First-principles data

formula; space group; theory; remark; result
ZrLiC4; #2; DFT-PBEsol; -; "cell volume V 69.43 Å³; number of atoms in the cell 6"
LiAuTiMg; #216; r2SCAN+SOC; -; cell volume V (16 atoms) 257.8 Å³
Pt2NiTe3; #12; DFT-r2SCAN; -; "cell volume V 568.6 Å³; number of formula units Z 4; volume per atom 23.69 Å³"
anticotunnite Li2O; -; DFT-PBEsol; -; cell volume V (Z = 4) 91.17 Å³
Ga3Al2P4Sb; R3m; GFN1-xTB (tight binding); -; "cell volume V (hexagonal axes, 30 atoms) 692.9 Å³; volume per atom 23.10 Å³"
RhTe2; Pa-3; r2SCAN+rVV10; -; cell volume V (12 atoms) 270.8 Å³
TiNbO4; I41/a; DFT (LDA); -; cell volume V (24 atoms) 237.7 Å³
Pt3PdCr; #8; DFT-r2SCAN; -; cell volume V (10 atoms) 149.5 Å³
ZnPrLaCa; #139; DFT-PBEsol; doubtful; "cell volume V (Z = 4) 493.2 Å³; volume per atom 30.82 Å³"
Au5Ba2Sb2P; #115; DFT-PBEsol; -; "cell volume V 247.7 Å³; number of formula units Z 1"
Fe2LiRbCl8; #12; r2SCAN+U+rVV10; -; "cell volume V 653.8 Å³; number of atoms in the cell 24; volume per atom 27.24 Å³"
BeSiSb2; #122; DFT-PBEsol; -; "cell volume V 386.0 Å³; number of formula units Z 4"
Si7C; #6; DFT (LDA); -; "cell volume V (Z = 1) 134.0 Å³; volume per atom 16.75 Å³"
Lu4TiO4Se4; C2/m; DFT-PBE; -; "cell volume V 469.6 Å³; number of formula units Z 2"
Al2GaNiAg2Ti3; #38; DFT-PBEsol; -; cell volume V (Z = 2) 275.0 Å³
PtRu5; #187; MACE-MPA-0 (machine-learned potential); -; cell volume V (6 atoms) 84.82 Å³